Simulation summary

At the r²SCAN level, Mg4InSn4 (space group I4/m) shows an unscreened Drude plasma frequency ħω_p of 6.67 eV, a minimum unscreened plasma energy over polarizations of 6.16 eV, an energy of the lowest plasmon mode of 12.58 eV, a quasi-static Q_LSPR (−ε_1/ε_2) at 633 nm of 1.5, a total solar absorptance of an opaque surface of 16 % and a daylight transmittance of a 10 nm film of 15 %.